Simulation summary

formula	symmetry	case	theory	energy of cleavage [J/m^2]
HfSSe	P3m1	sheet, 2 layers	PET-OMat-S+D3(BJ) (machine-learned potential)	0.42
TaS₂	R-3m	2D slab, thickness of 2 layers	vdW-DF-cx	0.54